Simulation summary

crystal	space group	case	method	remark	result
Ge5SeS4	C2/m, #12	p-type transport	r2SCAN with spin–orbit coupling	The undoped crystal's own electrons and holes change the coefficient by 10 μV/K or more up to 10¹⁸ per cm³ at 300 K, up to 10¹⁹ at 600 K and up to 10¹⁹ at 900 K, and the second set's often at heavier doping and lower temperature too. Those values hang on the gap, and on giving electrons and holes the same relaxation time. r2SCAN usually makes a gap too narrow. HSE06 gives these bands a gap of 0.14 eV	maximum power factor per unit relaxation time (PF/τ) for Seebeck magnitudes ≥ 100 μV/K at 300 K 3.1 ×10¹⁰ W/(m K² s); maximum power factor per unit relaxation time (PF/τ) for Seebeck magnitudes ≥ 100 μV/K at 600 K 11 ×10¹⁰ W/(m K² s)
Li5NBr2	Immm	electrons	HSE06 with spin–orbit coupling	-	peak relaxation-time-normalized power factor at 300 K 2.5 ×10¹⁰ W/(m K² s); peak relaxation-time-normalized power factor at 600 K 8.7 ×10¹⁰ W/(m K² s); peak relaxation-time-normalized power factor at 900 K 21 ×10¹⁰ W/(m K² s)
Sn(SCN)F	Pnma, #62	conduction electrons	HSE06 with spin–orbit coupling	-	peak relaxation-time-normalized power factor at 300 K 20 ×10¹⁰ W/(m K² s); peak relaxation-time-normalized power factor at 600 K 35 ×10¹⁰ W/(m K² s); peak relaxation-time-normalized power factor at 900 K 49 ×10¹⁰ W/(m K² s)
ErZnAsO	P4/nmm, #129	p-type transport	r2SCAN with spin–orbit coupling	-	peak relaxation-time-normalized power factor at 300 K 26 ×10¹⁰ W/(m K² s); peak relaxation-time-normalized power factor at 600 K 64 ×10¹⁰ W/(m K² s); peak relaxation-time-normalized power factor at 900 K 96 ×10¹⁰ W/(m K² s)
C4H6FKN2O6S	P-1, #2	conduction electrons	HSE06 with spin–orbit coupling	The electrons are so heavy that they may hop rather than move in bands, which the calculation assumes	peak relaxation-time-normalized power factor at 300 K 3.5 ×10¹⁰ W/(m K² s); peak relaxation-time-normalized power factor at 600 K 2.7 ×10¹⁰ W/(m K² s); peak relaxation-time-normalized power factor at 900 K 2.0 ×10¹⁰ W/(m K² s)
Cu2InBSe4	I-4, #82	conduction electrons	HSE06 with spin–orbit coupling	-	peak relaxation-time-normalized power factor at 300 K 1.9 ×10¹⁰ W/(m K² s); peak relaxation-time-normalized power factor at 600 K 7.4 ×10¹⁰ W/(m K² s); peak relaxation-time-normalized power factor at 900 K 15 ×10¹⁰ W/(m K² s)
CdGeAsP	Cc, #9	conduction electrons	r2SCAN with spin–orbit coupling	The undoped crystal's own electrons and holes change the coefficient by 10 μV/K or more up to 10¹⁸ per cm³ at 900 K, and the second set's often at heavier doping and lower temperature too. Those values hang on the gap, and on giving electrons and holes the same relaxation time. r2SCAN usually makes a gap too narrow. HSE06 gives these bands a gap of 1.06 eV	maximum power factor per unit relaxation time (PF/τ) for Seebeck magnitudes ≥ 100 μV/K at 300 K 0.93 ×10¹⁰ W/(m K² s); maximum power factor per unit relaxation time (PF/τ) for Seebeck magnitudes ≥ 100 μV/K at 600 K 2.6 ×10¹⁰ W/(m K² s)
Ca2CdAs2 (calcium cadmium arsenide)	Cmc21, #36	p-type transport	HSE06 with spin–orbit coupling	-	peak relaxation-time-normalized power factor at 300 K 4.7 ×10¹⁰ W/(m K² s); peak relaxation-time-normalized power factor at 600 K 16 ×10¹⁰ W/(m K² s); peak relaxation-time-normalized power factor at 900 K 30 ×10¹⁰ W/(m K² s)
Ba2ZnTeO6	Fm-3m, #225	p-type transport	HSE06 with spin–orbit coupling	-	peak relaxation-time-normalized power factor at 300 K 31 ×10¹⁰ W/(m K² s); peak relaxation-time-normalized power factor at 600 K 53 ×10¹⁰ W/(m K² s); peak relaxation-time-normalized power factor at 900 K 61 ×10¹⁰ W/(m K² s)
ZrPtSi (zirconium platinum silicide)	Pnma, #62	conduction electrons	r2SCAN with spin–orbit coupling	The undoped crystal's own electrons and holes change the coefficient by 10 μV/K or more up to 10²⁰ per cm³ at 300 K, up to 10²⁰ at 600 K and up to 10²¹ at 900 K, and the second set's often at heavier doping and lower temperature too. Those values hang on the overlap, and on giving electrons and holes the same relaxation time. HSE06 gives these bands no gap	peak relaxation-time-normalized power factor at 300 K 3.3 ×10¹⁰ W/(m K² s); peak relaxation-time-normalized power factor at 600 K 13 ×10¹⁰ W/(m K² s); peak relaxation-time-normalized power factor at 900 K 19 ×10¹⁰ W/(m K² s)
δ-magnesium borohydride	-	p-type transport	HSE06 with spin–orbit coupling	-	peak relaxation-time-normalized power factor at 300 K 28 ×10¹⁰ W/(m K² s); peak relaxation-time-normalized power factor at 600 K 34 ×10¹⁰ W/(m K² s); peak relaxation-time-normalized power factor at 900 K 33 ×10¹⁰ W/(m K² s)
NaBeSb	P63/mmc	holes	HSE06 with spin–orbit coupling	-	maximum power factor per unit relaxation time (PF/τ) for Seebeck magnitudes ≥ 100 μV/K at 600 K 16 ×10¹⁰ W/(m K² s)